We ran PBE on In2Ga3P5 in R3m and found that its cell volume (hexagonal axes, 30 atoms) is 692.0 Å³.
We ran LDA on NaTlF4 in R-3m and found that its unit cell volume (hexagonal axes) is 229.3 Å³, its number of atoms in the cell is 18 and its volume per atom is 12.74 Å³.
We ran r²SCAN on NbCo3Ga2 in P4/mmm and found that its unit cell volume (Z = 1) is 76.08 Å³.
We ran revTPSS on LaCu4Pd in F-43m and found that its volume of the unit cell (Z = 4) is 360.9 Å³ and its volume per atom is 15.04 Å³.
We ran r²SCAN on lithium chloride (LiCl) in Pnma and found that its cell volume is 333.6 Å³ and its number of atoms in the cell is 16.
When KAsF6 in R-3 is calculated with SevenNet-l3i5 (machine-learned potential), the conventional cell volume (hexagonal axes) is 440.2 Å³ and the number of atoms in the cell is 24.
We ran r²SCAN on calciborite (calcium metaborate) in Pccn and found that its conventional cell volume (Z = 8) is 578.5 Å³.
We ran PET-OMat-S (machine-learned potential) on Co2InSb in P2_1 and found that its conventional cell volume (Z = 2) is 126.9 Å³.
When NaAuTe in F-43m is calculated with HSE06, the unit cell volume (12 atoms) is 299.2 Å³.
When carbon diselenide (CSe2) in P4_2/mnm is calculated with vdW-DF3-opt2, the cell volume V (6 atoms) is 179.9 Å³.
When MgGd4Pt in F-43m is calculated with PBE+U, the unit cell volume (Z = 16) is 2775 Å³.
When potassium chloride (KCl) is calculated with PET-OMat-S (machine-learned potential), the cell volume is 260.4 Å³ and the number of atoms in the cell is 8.
We ran r²SCAN on Sc2Ir5GeB2 in P4/mbm and found that its conventional cell volume is 268.0 Å³ and its number of atoms in the cell is 20.
We ran r²SCAN+rVV10 on AuNb2Se6 in C2/m and found that its conventional cell volume is 407.7 Å³ and its number of formula units Z is 2.
When Nb4CN3 in Cmmm is calculated with r²SCAN, the cell volume V is 174.6 Å³ and the number of formula units Z is 2.
We ran PBE on Zr4Co7Ge6 in Im-3m and found that its volume of the conventional unit cell is 493.4 Å³ and its number of atoms in the cell is 34.
When CsCdF2I in Pmmm is calculated with PBE+D3(BJ), the unit cell volume is 273.1 Å³ and the number of formula units Z is 2.
We ran PBEsol on Al2ScGaN4 in R3m and found that its unit cell volume (hexagonal axes, 24 atoms) is 223.5 Å³.
We ran PET-OMat-S (machine-learned potential) on BaCuGa3 in I4mm and found that its unit-cell volume (10 atoms) is 219.8 Å³.
We ran PET-OMAD-S (machine-learned potential) on TaSiC2 in P6_3mc and found that its unit cell volume (Z = 2) is 97.76 Å³ and its volume per atom is 12.22 Å³.
We ran r²SCAN+D3(BJ)-ATM on Mg3TiAg4 in P4/mmm and found that its unit-cell volume (8 atoms) is 140.3 Å³ and its volume per atom is 17.54 Å³.
When Pd4AgS in C2/c is calculated with r²SCAN, the cell volume is 383.3 Å³ and the number of atoms in the cell is 24.
When ZrNi4Zn in F-43m is calculated with r²SCAN, the conventional cell volume is 302.3 Å³ and the number of formula units Z is 4.
We ran HSE06+D3 on C2N2H5Cl in Cmc2_1 and found that its unit cell volume is 446.1 Å³, its number of atoms in the cell is 40 and its volume per atom is 11.15 Å³.
We ran PBEsol on BaC2N2S2 in C2/c and found that its unit cell volume (Z = 4) is 591.7 Å³.
We ran PET-OMat-S (machine-learned potential) on Mg2Ir2Ga3 in C2/m and found that its unit-cell volume (14 atoms) is 243.4 Å³ and its volume per atom is 17.38 Å³.
We ran SevenNet-0 (machine-learned potential) on NbWNi2Ge2 in Pmn21 and found that its volume of the unit cell is 169.8 Å³, its number of formula units Z is 2 and its volume per atom is 14.15 Å³.
We ran HSE06 on Sr3RhC3P2N in Pm and found that its volume of the unit cell (Z = 2) is 432.1 Å³.
When bcc indium is calculated with LDA, the volume of the unit cell (2 atoms) is 49.54 Å³.
When VMoSi in F-43m is calculated with PBEsol, the conventional cell volume (12 atoms) is 197.3 Å³.
When Sr2CaAl3 in P4/mmm is calculated with r²SCAN, the conventional cell volume (Z = 1) is 174.3 Å³.
We ran r²SCAN+rVV10 on K2TiGeSe4 in I-42m and found that its unit cell volume is 442.1 Å³, its number of atoms in the cell is 16 and its volume per atom is 27.63 Å³.